DFT results

[r2SCAN] WC [P63mc]: volume of the conventional unit cell = 101.6 Å³, number of atoms in the cell = 8, volume per atom = 12.70 Å³
[r2SCAN+rVV10] HgZnSe2 [Pmn21]: volume of the conventional unit cell = 203.7 Å³, number of atoms in the cell = 8, volume per atom = 25.46 Å³
[r2SCAN] In1 Se8 Ti5 [C2/m]: volume of the conventional unit cell (28 atoms) = 605.9 Å³, volume per atom = 21.64 Å³
[LDA] ordered In0.75Ga0.25P0.75As0.25 [Cm]: volume of the conventional unit cell (16 atoms) = 386.4 Å³, volume per atom = 24.15 Å³
[PET-OMAD-S (machine-learned potential)] ordered Zn0.5Cd0.5As2 [F222]: volume of the conventional unit cell = 545.2 Å³, number of atoms in the cell = 24
[PBEsol] Hf1 Ti3 Zn4 [I4/mmm]: volume of the conventional unit cell = 248.3 Å³, number of formula units Z = 2
[PBEsol] C1 Mg2 Na2 S1 [P4mm]: volume of the conventional unit cell = 107.7 Å³, number of atoms in the cell = 6
[PET-OMat-S (machine-learned potential)] Cu1 Mg1 Ni1 Zn1 [F-43m]: volume of the conventional unit cell = 214.4 Å³, number of atoms in the cell = 16